DFT results

| crystal | system | functional | density of states within about 0.2 eV of the Fermi level [states/eV per atom] | mean Fermi velocity [10⁵ m/s] | Drude plasma energy (mean over directions) [eV] | resistivity times mean free path, ρλ (mean over directions) [10⁻¹⁶ Ω m²] | energy relative to the unstrained cell [meV/atom] | shear stress [GPa] |
|---|---|---|---|---|---|---|---|---|
| cubic ZrC | [110], [001] shear strain component = +3.38% | revPBE | 0.155 | 5.421 | 3.250 | 30.14 | 7.195 | 5.164 |